Calculated properties

| Compound | Space group | Method | Remark | Result |
|---|---|---|---|---|
| Ba2H4P2O6(HPO3) | P1 | r²SCAN | - | net moment 0.00 μB/formula unit |
| rhombohedral Ca2Co11Ni6 | #166 | r²SCAN | - | magnetic moment 22.87 μB per formula unit |
| rhombohedral FeI6Ti | #146 | LDA+U | another spin order may be lower | total spin moment 4.0 μB per formula unit |
| orthorhombic Fe2GaIrRuTi2Zn | #24 | r²SCAN | another spin order may be lower | total magnetic moment 2.15 μB/formula unit |
| orthorhombic BOV3 | #63 | PBEsol | - | net moment per formula unit 0.00 μB |
| hexagonal AsHNiSc | #187 | r²SCAN | - | total magnetic moment per formula unit 0.00 μB |
| Ba2MgBi2 | Ibam | r²SCAN+rVV10 | - | total spin moment 0.00 μB per formula unit |
| LiZn3Sc2S6 | P3m1 | r²SCAN+rVV10 | - | magnetic moment per formula unit 0.00 μB |